DFT results

## In₂SrBaSe₅ (space group Cmc2₁, orthorhombic)
r²SCAN results
mean atomic volume: 28.8 A^3/atom